[r²SCAN+rVV10] Ba3PtBi3 [C2/m]: states at Fermi level with spin-orbit coupling = 0.48 per eV per atom
[r²SCAN] rhombohedral Ca2PbOsO6 [R3]: states at Fermi level with spin-orbit coupling = 0.34 per eV per atom
[r²SCAN] tetragonal Ta2Pd [P4/nmm]: states at Fermi level with spin-orbit coupling = 0.82 per eV per atom
[r²SCAN] monoclinic Ni3IrGa2 [P2/m]: states at Fermi level with spin-orbit coupling = 0.69 per eV per atom
[r²SCAN+rVV10] hexagonal CaAuBi [P63mc]: states at Fermi level with spin-orbit coupling = 0.06 per eV per atom
[r²SCAN] monoclinic Nb3W4Mo4 [C2/m]: states at Fermi level with spin-orbit coupling = 0.44 per eV per atom
[r²SCAN] orthorhombic CaAg2Au [Cmcm]: states at Fermi level with spin-orbit coupling = 0.32 per eV per atom
[r²SCAN+rVV10] HgCdSe2 [P3m1]: states at Fermi level with spin-orbit coupling = 0.009 per eV per atom
[r²SCAN] MgPdAu2 [I-4m2]: states at Fermi level with spin-orbit coupling = 0.24 per eV per atom
[r²SCAN] tetragonal Pr5Rh4Sn10 [P4/mbm]: states at Fermi level with spin-orbit coupling = 0.47 per eV per atom
[r²SCAN] tetragonal Mg4Pt15Sb [P4/mmm]: states at Fermi level with spin-orbit coupling = 0.81 per eV per atom
[r²SCAN] monoclinic ScHf3S6 [C2/m]: states at Fermi level with spin-orbit coupling = 0.47 per eV per atom, cohesive energy with spin-orbit coupling = 5.83 eV/atom
[r²SCAN] hexagonal SrYPt2As2 [P63/mmc]: states at Fermi level with spin-orbit coupling = 0.33 per eV per atom
[r²SCAN] Ti4MoBi [C2/m]: states at Fermi level with spin-orbit coupling = 0.54 per eV per atom
[r²SCAN] orthorhombic Fe3Pd3Pt2 [Cmmm]: states at Fermi level with spin-orbit coupling = 0.54 per eV per atom
[r²SCAN+rVV10] monoclinic Ba5SrBi4 [C2/m]: states at Fermi level with spin-orbit coupling = 0.09 per eV per atom